First-principles data

Calculations on O₂Zr [Pnma, No. 62] with r²SCAN yield an electron Fröhlich coupling constant of 3.42, a polaron binding energy E_pol (electron) of 298 meV, a hole Fröhlich parameter αh of 3.01, a polaron binding energy Ep (holes) of 262 meV, a hole-polaron mass m_pol of 4.3 m_e and a mean LO phonon frequency ωLO of 83 meV.
Calculations on Ba₂Cu₂F₂SSe [P4mm, No. 99] with r²SCAN yield an electron Fröhlich coupling constant of 1.84, a polaron binding energy E_pol (electron) of 57 meV, an electron polaron effective mass of 0.68 m_e and a mean LO phonon frequency ωLO of 30 meV.
Calculations on SrAg2F8 [I422] with r²SCAN yield an electron Fröhlich coupling constant of 8.03, a hole Fröhlich parameter αh of 7.03 and a mean LO phonon frequency ωLO of 34 meV.
Calculations on Bi2OS2 [P4/nmm] with r2SCAN+rVV10 and r2SCAN yield an electron Fröhlich coupling constant of 0.833, a polaron binding energy E_pol (electron) of 26 meV, a hole Fröhlich parameter αh of 0.762, a polaron binding energy Ep (holes) of 24 meV, a hole-polaron mass m_pol of 0.23 m_e and a mean LO phonon frequency ωLO of 32 meV.